At the r2SCAN level, FeNi2 (Immm) shows a unit-cell volume of 65.70 Å³, a number of formula units Z of 2 and a volume per atom of 10.95 Å³. According to r2SCAN+U, CsMnBr3 (caesium manganese bromide) (Pm-3m) has a unit-cell volume of 159.4 Å³ and a number of atoms in the cell of 5. According to revPBE, In2GaP2As (Cm) has a unit-cell volume of 624.9 Å³ and a number of formula units Z of 4. According to r2SCAN, Dy2Co3Si5 (C2/c) has a unit-cell volume of 582.0 Å³ and a number of formula units Z of 4.